Simulation summary

We ran r2SCAN on Ag₃Po in Pmmn, #59 and found that its total magnetic moment is 0.00 μB per formula unit.
When Ba₃SiO₃ in Cmce, #64 is calculated with r2SCAN, the net magnetic moment is 0.00 μB per formula unit.
We ran PBE on BaB2OF6 in C2 and found that its net magnetic moment is 0.00 μB/formula unit.
When Na₆PdF₈ in Fm3̄m, #225 is calculated with HSE06 (remark: the magnetic order is undecided), the net magnetic moment is 0.00 μB/formula unit.
When Ni₂MnF₆ in P4₂/mnm, #136 is calculated with PBEsol, the magnetic moment is 0.00 μB/formula unit.
When MoReTe₄ in P6̄m2, #187 is calculated with LDA, the total spin moment is 0.10 μB/formula unit.
We ran r²SCAN+rVV10 on Ti₂Tl₂C in P3̄m1, #164 and found that its total magnetic moment is 0.00 μB/formula unit.
We ran r2SCAN on Rb₃ScCl₆ in Fm3̄m, #225 and found that its magnetic moment is 0.00 μB/formula unit.
When Ca2Tl6N in P-3m1 is calculated with r²SCAN+rVV10, the net magnetic moment is 0.00 μB/formula unit.
When Ba₂PdTeO₆ in Fm3̄m, #225 is calculated with PBE, the magnetic moment is 0.00 μB per formula unit.
When CsZnScTe₃ in Cmcm, #63 is calculated with r2SCAN, the net moment per formula unit is 0.00 μB.
We ran r²SCAN+rVV10 on TlIn₅S₇ in P2₁/m, #11 and found that its net moment is 0.00 μB/formula unit.
We ran r2SCAN on Ba₅Sr in Cmmm, #65 and found that its magnetic moment is 0.00 μB/formula unit.
We ran r²SCAN0 on Sc₈TcSi₇O₂₈ in Cm, #8 (remark: the magnetic order is undecided) and found that its total magnetic moment per formula unit is 1.00 μB.
When PrCu₂Si₂ in I4/mmm, #139 is calculated with r2SCAN (remark: other calculations of this phase find no net moment), the magnetic moment per formula unit is 2.09 μB.
When Sr₂VO₄ in Fd3̄m, #227 is calculated with HSE06 (remark: the magnetic order is undecided), the net moment per formula unit is 0.00 μB.
When PbAlSbO₆ in P312, #149 is calculated with r²SCAN+rVV10, the total magnetic moment per formula unit is 0.00 μB.
We ran r²SCAN0 on TaCl3 in C2/m and found that its total magnetic moment is 0.00 μB per formula unit.
We ran r2SCAN on Ag₂CuAsS₄ in Pmn2₁, #31 and found that its total magnetic moment is 0.00 μB per formula unit.
We ran HSE06 on B₂C in P4/mmm, #123 and found that its total magnetic moment per formula unit is 0.00 μB.
When CaSnP2Se6 in P1 is calculated with r2SCAN, the magnetic moment is 0.00 μB/formula unit.
When AgZn₂InSe₄ in I4̄2m, #121 is calculated with r²SCAN+rVV10, the magnetic moment per formula unit is 0.00 μB.
When Na2Zn2S3 in P21/c is calculated with r²SCAN+rVV10, the magnetic moment is 0.00 μB/formula unit.
We ran r2SCAN on Tm₅Cd₃ in P4/mmm, #123 (remark: 4f moments left out; the magnetic order is undecided) and found that its magnetic moment per formula unit is 0.00 μB.
We ran r2SCAN on CuZnF₅ in P2₁/c, #14 and found that its net magnetic moment is 0.00 μB per formula unit.
When LaAg4Cd8 in I4/mmm is calculated with r²SCAN+rVV10, the net magnetic moment is 0.00 μB/formula unit.
We ran r2SCAN on SrSi₂O₅ in Cmce, #64 and found that its net magnetic moment is 0.00 μB/formula unit.
When NiCu2 in P-3m1 is calculated with r²SCAN+rVV10 (remark: the magnetic order is undecided), the magnetic moment is 0.00 μB per formula unit.
When VW₂MoSe₈ in P6̄m2, #187 is calculated with PBE (remark: another spin order may be lower), the total magnetic moment is 0.88 μB/formula unit.
We ran r²SCAN+U on brannerite-type cobalt metavanadate and found that its net magnetic moment is 0.00 μB per formula unit.
We ran PBEsol on ZrVCo in Pnma, #62 and found that its magnetic moment is 0.00 μB per formula unit.
We ran r²SCAN+U on PbFeO₄ in P2/c, #13 and found that its net magnetic moment is 0.00 μB/formula unit.